Simulation summary

Zr4Au in C2/m; DFT-PBEsol; density of states within about 0.2 eV of the Fermi level: 1.078 states/eV per atom
Al5 Ni2 Ru3 in P2/m, -0.75% isotropic strain within the (001) plane; LAK; density of states within about 0.2 eV of the Fermi level: 0.204 states/eV per atom
Au1 Cu1 Si2 Sr1 in I4̄m2, +1.6% strain along [001], no Poisson relaxation; optB88-vdW; density of states within about 0.2 eV of the Fermi level: 0.318 states/eV per atom; energy relative to the unstrained cell: 2.114 meV/atom; uniaxial stress, positive in tension: 2.349 GPa
O1 Sc4 in Cmce, +3.6% [001]/[010] shear strain; DFT (LDA); density of states within about 0.2 eV of the Fermi level: 1.658 states/eV per atom
Ge4 Ir1 Pd3 in Pm; SOGGA11; density of states within about 0.2 eV of the Fermi level: 0.259 states/eV per atom
lanthanum nickel borocarbide in I4/mmm, lattice fixed to that of LaIr₂B₂C; r²SCAN+rVV10; density of states within about 0.2 eV of the Fermi level: 0.455 states/eV per atom
C1 Ga1 Nb1 Ti1 in P6₃mc; DFT (LDA); density of states within about 0.2 eV of the Fermi level: 0.291 states/eV per atom
C3 Ti4 in R3m, lattice fixed to that of Mo₄C₃; DFT (LDA); density of states within about 0.2 eV of the Fermi level: 0.451 states/eV per atom
Au2 Ga2 Y1 in P4/nmm, (100) surface, 8.5 Å thick film; DFT (r2SCAN) (remark: doubtful: the cells may differ in a second way, such as a distortion that only some of them made, so their differences needn't come from the stated change); density of states within about 0.2 eV of the Fermi level: 0.391 states/eV per atom
ordered Ba₀.₅Ca₀.₅ZnSn in P3̄m1; DFT-PBEsol; density of states within about 0.2 eV of the Fermi level: 0.215 states/eV per atom; shear modulus (Hill average): 30.33 GPa; Young's modulus (Hill average): 73.69 GPa; elastic constant C11: 106.2 GPa; elastic constant C12: 23.17 GPa; elastic constant C13: 29.01 GPa
platinum in R3̄m, -2% isotropic strain within the (0001) plane; optB88-vdW; density of states within about 0.2 eV of the Fermi level: 1.567 states/eV per atom; mean Fermi velocity: 4.206 10⁵ m/s
Ag1 Mo1 Ta1 W1 in Pmmm; DFT-PBEsol; density of states within about 0.2 eV of the Fermi level: 0.789 states/eV per atom; mean Fermi velocity: 4.268 10⁵ m/s; shear modulus (Hill average): 61.15 GPa; Young's modulus (Hill average): 168.8 GPa; Drude plasma energy (mean over directions): 5.362 eV; resistivity times mean free path, ρλ (mean over directions): 8.330 10⁻¹⁶ Ω m²
ordered In₀.₈Al₀.₂As₀.₆Sb₀.₄ in R3m, +1.5% isotropic strain within the (0001) plane; TM; density of states within about 0.2 eV of the Fermi level: 0.038 states/eV per atom
C3 Hf2 Nb1 in P3̄m1, (101̄0) surface, 8.4 Å thick film; DFT-PBEsol (remark: doubtful: the average over energy may be far from the value at the Fermi level itself, and can even change the other way); density of states within about 0.2 eV of the Fermi level: 0.335 states/eV per atom
N3 V4, (100) surface slab, roughly 8 Å in thickness, outermost V sites occupied by Cr; DFT (r2SCAN) (remark: doubtful); density of states within about 0.2 eV of the Fermi level: 0.492 states/eV per atom; spin polarisation near the Fermi level: 2.99 %; largest spin moment on one atom: 2.612 μB
Nb1 Ni1 Sn1 in F4̄3m, (110) surface, 6.3 Å thick film; hybrid DFT (HSE06); density of states within about 0.2 eV of the Fermi level: 0.475 states/eV per atom